Computed values

compound	space group	theory	D(E$_{F}$) [per eV per atom]
YCoNi	No. 187	r2SCAN	0.24
Sr2Au6Al3	R-3c	r2SCAN	0.38